Calculations on Al₁₀Co₂Y (space group Cmcm) with r2SCAN yield a B0 of 117 GPa.

With r2SCAN+U, we obtain for LaZnFeTiO6 (space group Pc) a B0 of 137 GPa.

Calculations on As₄Ba₂Sr (space group Fdd2) with r2SCAN+rVV10 yield a B0 of 38 GPa.

Calculations on AuRu(PO4)2 (space group P-1) with r2SCAN yield a B0 of 66 GPa.

Calculations on CaO₆Ta₂ (space group Pnma) with r2SCAN yield a B0 of 141 GPa.

With r2SCAN, we obtain for Al₂NiSc₃ (space group P4/mmm) a B0 of 89 GPa.

Calculations on erniggliite (As₂S₆SnTl₂) with r2SCAN+rVV10 yield a B0 of 37 GPa.

With r2SCAN+rVV10, we obtain for Bi₃Sn (space group R3̄m) a B0 of 34 GPa.

Calculations on CaZrSn2O7 (space group C2) with rigid-ion Morse (force field) yield a B0 of 112 GPa.

With r2SCAN, we obtain for InIrNa₂S₄ (space group P4₁22) a B0 of 68 GPa.

With r2SCAN+U, we obtain for FeGeF6 (space group P-1) a B0 of 31 GPa.

With r2SCAN, we obtain for Ir₂Pt₃Rh₄ (space group C2/m) a B0 of 298 GPa.

With r2SCAN, we obtain for Sc6SiS5 (space group C2/m) a B0 of 98 GPa.

Calculations on ordered Rb₀.₅K₀.₅NaSe₀.₂₅S₀.₇₅ (space group I4mm) with PBEsol yield a B0 of 24 GPa.

Calculations on AuRh₂Zn₃ (space group P4/mmm) with r2SCAN yield a B0 of 171 GPa.

With MACE-MPA-0 (machine-learned potential), we obtain for GaGeMn₆ (space group P6̄m2) a B0 of 90 GPa.

With r2SCAN, we obtain for Ni₂S₃ (space group R3̄c) a B0 of 110 GPa.

Calculations on Ir₇Nb (space group Fm3̄m) with MACE-MPA-0 (machine-learned potential) yield a B0 of 394 GPa.

With r2SCAN, we obtain for As₄Na₈Ti (space group Fd3̄m) a B0 of 27 GPa.

With r2SCAN, we obtain for CdCu₂Se₃SnTe (space group Cm) a B0 of 57 GPa.

With SevenNet-0 (machine-learned potential), we obtain for Ca₃Zn₁₁ (space group Immm) a B0 of 51 GPa.

Calculations on RhRuSe₄Ti (space group Cm) with r2SCAN yield a B0 of 102 GPa.

Calculations on BaGaSb (space group P3m1) with r2SCAN+rVV10 yield a B0 of 40 GPa.

Calculations on Ga₂MgO₄ (space group Cm) with r2SCAN yield a B0 of 192 GPa. In experiments on Ga2MgO4 (spinel, Fd-3m), the bulk modulus is 192 GPa (single crystal, 298 K, calculated from measured stiffnesses).